First-principles data

In the lab, ZrS2 (P-3m1) shows a band gap of 1.68 eV (n-type). At the G0W0 from HSE06 level, 1T-zirconium disulfide (on the r2SCAN+rVV10 structure) shows a calculated band gap of 2.09 eV.
According to r2SCAN, tetragonal BaMg2Hf2O7 in I4/mmm has a calculated band gap of 4.19 eV.
At the HSE06 level, trigonal Cs3Na2ScF9 in P-3m1 shows a calculated band gap of 0.00 eV.
According to r2SCAN, orthorhombic V3NiRu2 in Cmmm has a calculated band gap of 0.00 eV.